Computed values

Task: estimate the DFT (PBE) result for CdZn2O3 [I-4m2, #119].
Answer: unit cell volume (Z = 2) 164.3 Å³

Q: What does r2SCAN meta-GGA give for potassium metaborate (KBO2) [Cmc21, #36]?
A: The unit-cell volume is 229.4 Å³ and the number of atoms in the cell is 16.

Task: estimate the PET-MAD-S 1.6 (machine-learned potential) result for Pb5Ge2Sn3 [Imm2, #44].
Answer: unit cell volume (20 atoms) 716.1 Å³

Task: estimate the DFT (PBEsol) result for cubic hafnium(IV) oxide.
Answer: unit cell volume (Z = 4) 126.6 Å³